Computed values

At the DFT (PBE) level, TiNiSi4 (space group R-3m, no. 166) shows a cell volume V (hexagonal axes) of 269.6 Å³ and a number of formula units Z of 3.

According to revTPSS, ZrPd2Mg (space group Fm-3m) has a cell volume V of 273.7 Å³ and a number of formula units Z of 4.

At the DFT (PBEsol) level, Sc4TiO4Se4 (space group C2/m, no. 12) shows a cell volume V of 417.6 Å³ and a number of formula units Z of 2.

According to DFT (PBE), SnZnO2 (space group R3m, no. 160) has a cell volume V (hexagonal axes, Z = 3) of 190.0 Å³.

At the DFT (PBEsol) level, CsICl2 (space group R-3m, no. 166) shows a cell volume V (hexagonal axes) of 412.0 Å³ and a number of formula units Z of 3.

At the PET-MAD-S 1.6 (machine-learned potential) level, W4AlSe8 (space group F-43m, no. 216) shows a cell volume V (52 atoms) of 1070 Å³.

At the r2SCAN meta-GGA level, NaCuSe (space group P6_3/mmc, no. 194) shows a cell volume V (6 atoms) of 119.1 Å³.

According to optB88-vdW, SrMg2Bi2 (space group I4/mmm, no. 139) has a cell volume V (10 atoms) of 309.2 Å³.

According to GAM, BaY2O4 (space group Fd-3m) has a cell volume V (56 atoms) of 1015 Å³.

According to r2SCAN meta-GGA, SrMg5Sn3 (space group Cmcm, no. 63) has a cell volume V (36 atoms) of 977.8 Å³ and a volume per atom of 27.16 Å³.

According to r2SCAN meta-GGA, BaCa3Ir2Ag2N2 (space group Fmmm) has a cell volume V of 834.7 Å³ and a number of formula units Z of 4.

At the DFT (PBEsol) level, MoPt2-type VPt2 (space group Immm) shows a cell volume V of 85.08 Å³ and a number of atoms in the cell of 6.

At the DFT (PBEsol) level, In6Rh2Pt (space group P-3m1, no. 164) shows a cell volume V (9 atoms) of 187.5 Å³ and a volume per atom of 20.83 Å³.

At the r2SCAN meta-GGA level, CsIr4Al3Ge (space group P4/nmm) shows a cell volume V of 661.3 Å³, a number of formula units Z of 4 and a volume per atom of 18.37 Å³.

According to vdW-DF-cx, AgBrCl (space group P2_1/m, no. 11) has a cell volume V (Z = 2) of 151.2 Å³.

According to r2SCAN meta-GGA, CsCuS4 (space group C2/c, no. 15) has a cell volume V (Z = 4) of 661.2 Å³.

At the DFT-LDA level, Ag5CuIn2 (space group Pmm2, no. 25) shows a cell volume V of 132.6 Å³ and a number of atoms in the cell of 8.

According to r2SCAN meta-GGA, Th2COTe (space group I-4m2, no. 119) has a cell volume V (10 atoms) of 224.7 Å³ and a volume per atom of 22.47 Å³.

According to r2SCAN meta-GGA, KSbTe2 (space group C2/c, no. 15) has a cell volume V (16 atoms) of 653.4 Å³.

According to r2SCAN meta-GGA, pyrochlore Nd2Zr2O7 has a cell volume V of 1227 Å³ and a number of formula units Z of 8.

According to r2SCAN+rVV10, C6H7N3 (space group P21/c) has a cell volume V (64 atoms) of 616.3 Å³.

At the SCAN level, YLuTa2O8 (space group P2) shows a cell volume V of 143.6 Å³ and a number of formula units Z of 1.

At the r2SCAN meta-GGA level, GdGe26Si26P (space group R3m) shows a cell volume V (hexagonal axes) of 3506 Å³ and a number of atoms in the cell of 162.

At the DFT (PBEsol) level, Mg2InSbO6 (space group R3, no. 146) shows a cell volume V (hexagonal axes, Z = 3) of 338.0 Å³.